Calculated properties

[r²SCAN+U] gallium chromium fluoride GaCrF6 [R-3]: site moments (Cr) = 2.42 μB
[r²SCAN+U] thallium silver plutonium chloride TlAgPuCl5 [C2/c]: site moments (Pu) = 4.71 μB
[r²SCAN+U] CaZnVF6 [P-31c]: site moments (V) = 2.28 μB
[r²SCAN+rVV10] rubidium plutonium tin iodide RbPuSnI6 [P312]: site moments (Pu) = 4.93 μB
[DFT-r2SCAN] intermetallic Co3Ni [P21/m]: site moments (Ni) = 0.76 μB
[DFT-r2SCAN] Eu2PdAuIn4 [Amm2]: site moments (Pd) = -0.03 μB
[r²SCAN+rVV10] lanthanum europium bromide LaEuBr4 [C2/c]: site moments (Eu) = 6.92 μB
[r²SCAN+rVV10] sodium thallium plutonium chloride NaTlPuCl6 [P-31c]: site moments (Pu) = 3.87 μB
[DFT-r2SCAN] intermetallic VMn2Ru [F-43m]: site moments (V) = 1.43 μB, site moments (Ru) = -0.04 μB
[DFT-r2SCAN] intermetallic MnCo3Ir12 [P4/mmm]: site moments (Mn) = 3.43 μB
[r²SCAN+U] rubidium potassium cerium bromide Rb2KCeBr6 [P21/c]: site moments (Ce) = 1.01 μB
[DFT-r2SCAN] SrZrCu4Al2 [P-6m2]: site moments (Sr) = 0.05 μB, site moments (Zr) = 0.05 μB
[DFT-r2SCAN] intermetallic Nb3VIr4 [P2/m]: site moments (V) = 1.04 μB
[r²SCAN+rVV10] CrP2S6 [R3]: site moments (Cr) = 2.59 μB
[r²SCAN+U] cadmium iron plutonium oxide Cd2FePuO6 [R-3]: site moments (Fe) = 4.00 μB, site moments (Pu) = 2.95 μB, site moments (O) = 0.04 μB
[DFT-r2SCAN] MgMnVS4 [Imm2]: site moments (Mn) = 3.80 μB, site moments (V) = 1.79 μB
[DFT-r2SCAN] intermetallic VFeNiRh [Pmmm]: site moments (V) = -1.46 μB, site moments (Fe) = 2.88 μB, site moments (Ni) = 0.39 μB, site moments (Rh) = 0.35 μB
[DFT-r2SCAN] scandium cobalt germanide Sc3CoGe2 [Pnma]: site moments (Co) = 0.99 μB
[r²SCAN+U] francium chromium fluoride Fr3CrF7 [Pbam]: site moments (Cr) = 1.63 μB
[DFT-r2SCAN] intermetallic Ba5Pd2In [I4/mcm]: site moments (In) = -0.04 μB
[DFT-r2SCAN] Y2CrZnAs2O2 [P-4m2]: site moments (Cr) = 3.37 μB, site moments (As) = -0.04 μB
[DFT-r2SCAN] intermetallic CoIrPt14 [Amm2]: site moments (Co) = 2.39 μB, site moments (Ir) = 0.69 μB
[r²SCAN+U] lithium manganese tantalum oxide Li3MnTaO6 [C2]: site moments (Mn) = 2.62 μB
[r²SCAN+rVV10] AsBrEu2 [R-3m]: site moments (Eu) = 6.82 μB, site moments (As) = -0.11 μB